Computed values

According to PET-MAD-S 1.6 (machine-learned potential), V3Rh5 (space group Amm2) has a unit cell volume (Z = 2) of 215.7 Å³.
According to r²SCAN+rVV10, MgZrAs2Se6 (space group P-31m) has a unit cell volume (Z = 1) of 233.0 Å³.
At the r²SCAN+D4+SOC level, Zn6P3Br2Cl (space group P31m) shows a unit cell volume (12 atoms) of 277.0 Å³.
According to DFT (PBE), InGaAlAs3 (space group Imm2) has a unit cell volume of 306.2 Å³ and a number of formula units Z of 2.